DFT results

alpha-Ta$_{2}$C (space group P$\bar{3}$m1, no. 164) by DFT-r2SCAN -> magnetic moment 0.00 μB per atom
Ag$_{2}$ICl (space group P3m1, no. 156) by r2SCAN+rVV10 -> magnetic moment 0.00 μB per atom
C$_{6}$H$_{4}$O$_{2}$S$_{2}$ (space group P$\bar{1}$, no. 2) by r2SCAN+D4 -> magnetic moment 0.00 μB per atom
Cs3TlCl4 (space group Im-3m) by r2SCAN+rVV10 -> magnetic moment 0.00 μB per atom
KC$_{8}$Br (space group P2$_{1}$/m, no. 11) by r2SCAN+rVV10 -> magnetic moment 0.00 μB per atom
Cu$_{2}$MnSiTe$_{4}$ (space group I$\bar{4}$2m, no. 121) by DFT-r2SCAN -> magnetic moment 0.00 μB per atom
K$_{2}$Sr$_{2}$Co$_{2}$O$_{7}$ (space group P$\bar{3}$1m, no. 162) by r2SCAN+U -> magnetic moment 0.00 μB per atom
PdBr$_{2}$ (space group Pnnm, no. 58) by r2SCAN+rVV10 -> magnetic moment 0.00 μB per atom
Rb$_{2}$ZnSiS$_{4}$ (space group C2, no. 5) by DFT-HSE06 -> magnetic moment 0.00 μB per atom
Li$_{2}$CdI$_{4}$ (space group I$\bar{4}$2m, no. 121) by r2SCAN+rVV10 -> magnetic moment 0.00 μB per atom
CsNaP$_{2}$ (space group P2$_{1}$2$_{1}$2$_{1}$, no. 19) by r2SCAN+rVV10 -> magnetic moment 0.00 μB per atom
chalcopyrite CuInSe2 (space group I-42d) by r2SCAN+rVV10 -> magnetic moment 0.00 μB per atom
SrLaVO$_{4}$ (space group I4mm, no. 107) by DFT-r2SCAN -> magnetic moment 0.00 μB per atom
CoTe (space group P63/mmc), on the lattice of RhTe by DFT-r2SCAN -> magnetic moment 0.64 μB per atom
Ac2PbSb4 (space group P-4m2) by r2SCAN+rVV10 -> magnetic moment 0.00 μB per atom
NaLiLu$_{2}$O$_{4}$ (space group C2/c, no. 15) by DFT-HSE06 -> magnetic moment 0.00 μB per atom